Simulation summary

Q: What does r2SCAN give for rhombohedral CuLaF6 (R-3m, #166)?
A: The electron DOS mass mde is 21 m₀, the 300 K effective density of conduction-band states NC is 2.4e+21 per cm³, the gap to the next-higher conduction band in the same spin channel is 0.00 eV, the hole mass is 8.2 m₀, the density of states effective mass of holes is 23 m₀ and the effective density of states at the valence band edge at 300 K is 2.7e+21 per cm³.

Task: estimate the r2SCAN result for tetragonal PtMoZrHf (P4mm, #99).
Answer: single-crystal elastic constant C11 269 GPa, single-crystal elastic constant C12 151 GPa, single-crystal elastic constant C13 115 GPa, single-crystal elastic constant C33 287 GPa, single-crystal elastic constant C44 48.7 GPa and single-crystal elastic constant C66 55.2 GPa

Task: estimate the r2SCAN result for Co2Al2Si (P-3m1) (+1% uniaxial strain along [0001]).
Answer: lowest optical-branch frequency at the BZ center (negative for an imaginary mode) 228.9 cm-1

Q: What does r2SCAN give for cubic Ni3SiH (Pm-3m, #221)?
A: The total magnetic moment per atom is 0.00 μB/atom.